Computed values

crystal	space group	case	functional	HSE06 Cl K-edge energy at the first inflection point [eV]	HSE06 position of the first Cl K-edge XANES peak [eV]	cross section σ at the first chlorine K-edge NEXAFS peak with the HSE06 hybrid functional [Mb]	position of the most intense feature in the chlorine K-edge spectrum with the HSE06 hybrid functional [eV]
PaCl5 (protactinium(V) chloride)	C2/c	element: Cl, hole: whole	HSE06, with a whole hole	2819.5	2820.1	0.053	2826.4